r2SCAN+rVV10 with HSE06 band edges run on CuSe2(101) [Pnnm]/YCuS2(100) [Pnma] (remark: this method failed a lab check: a barrier's change between two metals on one substrate) finished: Φ_Bn = 1.88 eV, Φ_Bp = 0.776 eV
r2SCAN meta-GGA run on CaTaSi4C2N5 (space group Cmc2_1, no. 36) finished: shear modulus of elasticity = 139 GPa, Young's modulus of elasticity = 343 GPa